NH4SnI5 (P-42m, tetragonal), ISPIN = 1 / r²SCAN / volumetric mass density: 3.07 g cm⁻³ / energy of cohesion: 2.56 eV/atom
BaZn2As2 (P4/mmm, tetragonal) / r2SCAN+rVV10 / volumetric mass density: 5.89 g cm⁻³ / energy of cohesion: 2.97 eV/atom / N(E_F): 0.204 per eV per atom
NiTaTe2 (Pmna, orthorhombic) / GGA-PBE / volumetric mass density: 8.35 g cm⁻³ / formation energy with respect to competing phases: -2 meV atom⁻¹ / energy of cohesion: 4.81 eV/atom / N(E_F): 0.52 per eV per atom
AgInF4 (I-4m2, tetragonal) / r2SCAN+rVV10 / volumetric mass density: 4.64 g cm⁻³ / energy of cohesion: 3.77 eV/atom
YTi2Te4 (C2/m, monoclinic) / r²SCAN / volumetric mass density: 5.75 g cm⁻³ / formation energy with respect to competing phases: 41 meV atom⁻¹ / energy of cohesion: 4.34 eV/atom / N(E_F): 0.33 per eV per atom
NaScSe2 (Pmmn, orthorhombic) / r²SCAN / volumetric mass density: 4.08 g cm⁻³ / energy of cohesion: 4.34 eV/atom
Tl2Pt3S4 (Immm, orthorhombic) / r2SCAN+rVV10 / volumetric mass density: 10.06 g cm⁻³ / formation energy with respect to competing phases: 19 meV atom⁻¹ / energy of cohesion: 4.42 eV/atom
LiCa2YO4 (Fmm2, orthorhombic) / r²SCAN / volumetric mass density: 3.78 g cm⁻³ / formation energy with respect to competing phases: 37 meV atom⁻¹ / energy of cohesion: 5.81 eV/atom
HgPd2Te3 (P-3m1, trigonal) / r²SCAN / volumetric mass density: 8.76 g cm⁻³ / formation energy with respect to competing phases: -21 meV atom⁻¹ / N(E_F): 0.24 per eV per atom
MgMnSeS (Pna21, orthorhombic) / r²SCAN / volumetric mass density: 3.31 g cm⁻³ / formation energy with respect to competing phases: 19 meV atom⁻¹ / energy of cohesion: 3.89 eV/atom
Lu2SnTe4 (C2/m, monoclinic) / r2SCAN+rVV10 / volumetric mass density: 6.98 g cm⁻³ / formation energy with respect to competing phases: 37 meV atom⁻¹ / energy of cohesion: 4.39 eV/atom
Mn2NiP6 (Pnnm, orthorhombic) / GGA-PBE / volumetric mass density: 4.97 g cm⁻³ / formation energy with respect to competing phases: 19 meV atom⁻¹ / energy of cohesion: 4.16 eV/atom / N(E_F): 0.36 per eV per atom
KCoO2 (I-42d, tetragonal) / r2SCAN+U / volumetric mass density: 3.45 g cm⁻³; vs experiment: KCoO2 (tetragonal, P4/nmm): density 3.65 g/cm³ (powder, directly measured, not X-ray density)
Mn3Ni4Sb3 (I-4m2, tetragonal) / r²SCAN / volumetric mass density: 8.06 g cm⁻³ / formation energy with respect to competing phases: 52 meV atom⁻¹ / energy of cohesion: 3.89 eV/atom / N(E_F): 0.41 per eV per atom
Ca2H3Br (R-3m, rhombohedral) / r2SCAN+rVV10 / volumetric mass density: 2.91 g cm⁻³ / formation energy with respect to competing phases: 141 meV atom⁻¹ / energy of cohesion: 3.14 eV/atom
beta-gallium oxyhydroxide / r2SCAN+rVV10 / volumetric mass density: 5.47 g cm⁻³ / formation energy with respect to competing phases: 10 meV atom⁻¹ / energy of cohesion: 4.54 eV/atom; vs experiment: GaO(OH) (orthorhombic, Pnma): density 5.23 g/cm³ (298 K)